Calculated properties

When Hg₂NpO₄ [P1̄, no. 2] is calculated with r2SCAN+rVV10 shifted to the HSE06 gap, the refractive index at 589 nm in a direction 27° from the b axis is 2.50, the 589 nm refractive index for polarization 43° off the c-axis is 3.08 and the refractive index n at 33° from [100] (λ = 589 nm) is 3.25.
When Au₂InGeTe₄ [I4̄, no. 82] is calculated with r2SCAN+rVV10, the interband imaginary permittivity ε″ at 0.5 eV is 0.77, the interband imaginary permittivity ε″ at 0.75 eV is 4.4, the interband imaginary permittivity ε″ at 1 eV is 13, the interband imaginary permittivity ε″ at 1.25 eV is 7.0, the interband imaginary permittivity ε″ at 1.5 eV is 5.5 and the interband imaginary permittivity ε″ at 2 eV is 12.
We ran DFT (r2SCAN) on Ba₃Al [Pnma, no. 62] and found that its Bader volume averaged over Ba sites is 43.9 Å3 and its Bader volume averaged over Al sites is 65.9 Å3.
We ran r2SCAN+rVV10 on 1L-YOI/1L-Cu₂WS₄ and found that its interlayer binding energy is 10.7 meV Å⁻², its interlayer distance d is 3.55 Å and its interface dipole energy is -0.0628 eV.
We ran DFT (r2SCAN) on BaPt₃Au₂ [P6/mmm, no. 191] and found that its real part of the dielectric function at 633 nm is -4.5 and its ε″(633 nm) is 23.
When Sc₂YS [R3̄m, no. 166] is calculated with SCAN, the computed electronic band gap is 0.00 eV.
When Ti₈C₃N₂ [C2/m, no. 12] is calculated with r2SCAN+DMFT at 600 K with a fixed double counting, the smaller of the magnetic-ion shares of the valence and conduction band edge states in DMFT, taken as 0 when no gap exists or a wide band sets it is 0.00 %.
We ran r2SCAN+rVV10 on (NH4)(N3O4) [P21/c] and found that its ΔHf is -0.30 eV/atom. Experimentally, it has a formation enthalpy of -150.6 kJ/mol, or -0.13007 eV/atom (solid).